Crystal & Space group & System & Functional & Remark & Result \\
\hline
AgIn$_{6}$Ga$_{2}$ & C2/m, monoclinic & - & DFT-r2SCAN & - & absorption of a small sphere in water (400 to 700 nm) 5.2 μm²/μm³; absorption of a small sphere in water (700 to 1350 nm) 1.3 μm²/μm³ \\
YSbSe$_{3}$ & P2$_{1}$/m, monoclinic & Sb vacancy defect & r2SCAN+rVV10 with HSE06 band edges & - & emission width at 300 K (electron capture at charge -2) 0.31 eV \\
GdSc$_{3}$(BO$_{3}$)$_{4}$ & R32, rhombohedral & - & DFT-r2SCAN & - & hole mass (in the ab plane) 3.2 m_e; hole mass (along c) 3.3 m_e \\
Cu(VO)$_{2}$(PO$_{4}$)$_{2}$ & P2$_{1}$/c, monoclinic & - & DFT-HSE06 & - & theoretical band gap 2.77 eV \\
YCu$_{2}$Al & R$\bar{3}$m, rhombohedral & - & DFT-r2SCAN & - & permittivity at 633 nm (ε1) -6.5; permittivity at 633 nm (ε2) 13 \\
Fe$_{4}$PtNi$_{3}$(11$\bar{2}$0) surface & R3m, rhombohedral & 5.1 Å thin film & DFT-PBEsol & - & surface energy 2.43 J/m² \\
Ni3InSnS2 & R-3m & - & DFT-r2SCAN & - & field gradient Vzz (Ni) 1.81 ×10²¹ V/m²; field gradient's asymmetry (Ni) 0.59; quadrupole coupling size (Ni) 7.07 MHz; highest NQR line (Ni) 3.74 MHz; field gradient Vzz (In) 21.6 ×10²¹ V/m²; field gradient's asymmetry (In) 0.00 \\
Mg2Cd2Te3Se & C2 & Mg vacancy & r2SCAN+rVV10 with HSE06 band edges & further charges may be stable & transition level above valence band (+2/0) 0.42 eV; transition level below conduction band (+2/0) 1.90 eV; transition level above valence band (-1/-2) 1.22 eV; transition level below conduction band (-1/-2) 1.10 eV \\